Computed values

Crystal  Symmetry  System  Theory  Result
zinc-blende AlAs  F-43m  Si on Al's site next to interstitial H  hybrid DFT (HSE06)  metastable transition level above valence band (+2/+1) 0.84 eV; metastable transition level below conduction band (+2/+1) 1.25 eV; metastable transition level above valence band (+1/0) 0.21 eV; metastable transition level below conduction band (+1/0) 1.88 eV
ferroelectric orthorhombic HfO₂  -  complex of Y replacing Hf and Sr replacing Hf  hybrid DFT (HSE06)  metastable transition level above valence band (-1/-2) 1.60 eV; metastable transition level below conduction band (-1/-2) 4.49 eV; metastable transition level above valence band (-2/-3) 1.27 eV; metastable transition level below conduction band (-2/-3) 4.82 eV
zinc-blende ZnSe  F-43m  Cl on Se's site next to Cl on Se's site  DFT (r2SCAN)  metastable transition level above valence band (+2/+1) 1.92 eV
InGaZnO₄  #10  vacant In site, ordered alloy structure  hybrid DFT (HSE06)  metastable transition level above valence band (-1/-2) 1.27 eV; metastable transition level below conduction band (-1/-2) 1.71 eV